{"formula": "m-zirconium(IV) oxide", "case": "Ga_Zr–C_O pair", "xc": "HSE06", "remark": "the host may rearrange around C_O–Ga_Zr(+5); C_O–Ga_Zr(+5) may not be converged", "transition level (3+/5+) above Ev [eV]": 2.21, "transition level (3+/5+) below Ec [eV]": 2.99}
{"formula": "MgCd2S3 (magnesium cadmium sulfide)", "sg": "Imm2", "case": "substitutional vanadium impurity at the Mg site", "xc": "r2SCAN with HSE06 band edges", "double donor level (+/2+) above Ev [eV]": 0.30, "double donor level (+/2+) below Ec [eV]": 2.48, "donor level (0/+) above Ev [eV]": 2.11, "donor level (0/+) below Ec [eV]": 0.67}
{"formula": "wurtzite-stannite Cu2CdSiSe4", "case": "Mg_Cu", "xc": "HSE06", "remark": "further charges may be stable", "donor level (0/+) above Ev [eV]": 1.55, "donor level (0/+) below Ec [eV]": 0.02}
{"formula": "tetragonal AgKO", "sg": "No. 139", "case": "neodymium-on-silver substitution", "xc": "r2SCAN with HSE06 band edges", "remark": "further charges may be stable; 4f levels left out", "double donor level (+/2+) above Ev [eV]": 1.58, "double donor level (+/2+) below Ec [eV]": 1.36, "donor level (0/+) above Ev [eV]": 2.35, "donor level (0/+) below Ec [eV]": 0.59}
{"formula": "hexagonal ZrK2Si3O9", "sg": "No. 176", "case": "thulium-on-potassium substitution", "xc": "r2SCAN with HSE06 band edges", "remark": "further charges may be stable; 4f levels left out", "double donor level (+/2+) above Ev [eV]": 5.12, "double donor level (+/2+) below Ec [eV]": 1.56, "donor level (0/+) above Ev [eV]": 5.96, "donor level (0/+) below Ec [eV]": 0.72}
{"formula": "Rb2Se2", "sg": "P-62m", "case": "interstitial H", "xc": "r2SCAN+rVV10 with HSE06 band edges", "remark": "further charges may be stable", "acceptor level (-/0) above Ev [eV]": 0.97, "acceptor level (-/0) below Ec [eV]": 0.90}
{"formula": "InGaZnO4 (indium gallium zinc oxide)", "sg": "P2/m", "case": "N_O–Li_Zn pair, ordered alloy phase", "xc": "PBE0", "remark": "the host may rearrange around Li_Zn–N_O(+6); Li_Zn–N_O(+6) may not be converged; Li_Zn–N_O(+4) has rearranged away from the named sites; Li_Zn–N_O(+4) may not be converged", "transition level (4+/6+) above Ev [eV]": 0.68}
{"formula": "LaPdSbO6", "sg": "P312", "case": "Pd_La", "xc": "r2SCAN with HSE06 band edges", "double acceptor level (2-/-) above Ev [eV]": 2.90, "double acceptor level (2-/-) below Ec [eV]": 0.65, "triple acceptor level (3-/2-) above Ev [eV]": 3.19, "triple acceptor level (3-/2-) below Ec [eV]": 0.36}
{"formula": "Sb2(SO4)3", "sg": "P21/c", "case": "C on O's site, site 4e at 0.16 0.56 0.4", "xc": "DD-RSH-CAM", "remark": "further charges may be stable", "transition level (2-/2+) above Ev [eV]": 3.60, "transition level (2-/2+) below Ec [eV]": 3.63}
{"formula": "Cd2B2O5 (cadmium pyroborate)", "sg": "P-1", "case": "Be_B, 2i Wyckoff site with reduced coordinates (0.32, 0.87, 0.18)", "xc": "HSE06", "transition level (-/+) above Ev [eV]": 1.16, "transition level (-/+) below Ec [eV]": 3.19}
{"formula": "α-trisilicon tetranitride", "sg": "P31c", "case": "Al_Si, Wyckoff position 6c at (0.09, 0.83, 0.29)", "xc": "r2SCAN with HSE06 band edges", "remark": "further charges may be stable", "acceptor level (-/0) above Ev [eV]": 1.12, "acceptor level (-/0) below Ec [eV]": 5.02}
{"formula": "Sr2MgSb2 (strontium magnesium antimonide)", "sg": "Cmc2_1", "case": "Li_Mg", "xc": "r2SCAN+rVV10 with HSE06 band edges", "acceptor level (-/0) above Ev [eV]": 0.05, "acceptor level (-/0) below Ec [eV]": 1.32}